Simulation summary

Compound, Symmetry, Functional, Result
trigonal GeSi2, P-3m1, PET-OMat-S (machine-learned potential), cell volume (6 atoms) 128.3 Å³
CuGaAl4Se8, P-42m, r²SCAN, conventional cell volume (Z = 1) 333.8 Å³
rhombohedral PbSrS2, R-3m, LDA, unit cell volume (hexagonal axes) 309.8 Å³; number of atoms in the cell 12; volume per atom 25.81 Å³
TeICl, P21/m, optB86b-vdW, unit cell volume 197.0 Å³; number of atoms in the cell 6